Calculated properties

crystal & symmetry & case & experiment & method & remark & result \\
\hline
Ti₂AsPCl₂ & Pm & nanosheet, 1 layer & - & PBE+D3(BJ) & - & cleavage energy E_cl 0.42 J/m^2 \\
praseodymium silver antimonide (PrAgSb₂) & P4/nmm & - & - & a learned potential, quasi-harmonic to first order, on a structure that the potential relaxed and DFT didn't & - & average linear thermal expansion coefficient at room temperature (machine-learning potential) 13.1 ppm/K; MLIP-predicted mean CLTE, 300 K to 1000 K 13.4 ppm/K; average Grüneisen parameter at room temperature from a machine-learning potential 1.74; MLIP-predicted isochoric thermal pressure coefficient at room temperature 2.82 MPa/K; a-axis CTE at room temperature (MLIP) 15.5 ppm/K; α_b (300 K, MLIP) 15.5 ppm/K \\
gallium aluminum nitride (GaAl₂N₃) & I4/mmm & -2.25% biaxial strain in the (100) plane, other dimensions held & - & DFT (PBEsol) & doubtful & harmonic average of the effective mass of holes over crystal directions 0.698 mₑ \\
CuScW2O8 & P-1 & - & - & a learned potential, Reuss's bound at 300 K, on a structure that the potential relaxed and DFT didn't & - & Reuss-averaged bulk modulus B_R at room temperature (ML potential) 107.5 GPa \\
Ti2CGe MAX phase & P63/mmc & -1.5% uniaxial strain along [0001] & unstrained Ti2CGe (211 MAX phase, P63/mmc): resistivity 30 μΩ cm (300 K) & DFT (PBEsol) & - & e-ph resistivity at room temperature (I ∥ ab) 14.87 uOhm cm; phonon contribution to the c-axis resistivity at room temperature 18.97 uOhm cm; electron-phonon mass enhancement parameter λ 0.316; electronic mean free path at room temperature 8.751 nm \\
scandium yttrium gallium nitride (ScYGaN₃) & P3m1 & - & - & PET-OMat-S+D3(BJ) (machine-learned potential) & - & formation enthalpy -1.34 eV/atom \\
Zr-Ti compound ZrTi₂ & P6/mmm & - & - & DFT (PBEsol) & - & PBEsol (∂P/∂T)_V at room temperature 2.24 MPa/K \\
lithium indium iodide (LiInI) & Cmcm & - & - & r2SCAN+rVV10, for the best-conducting or the mean polarisation & - & lowest plasmon resonance energy (max-conductivity or avg. polarization) 3.67 eV \\